At the LDA level, PdPt3Sn4 (Pm) (remark: doubtful: it includes the strain energy of another functional's geometry) shows a mixing enthalpy with respect to Pnma PdSn and Pnma PtSn of -7.387 meV/atom.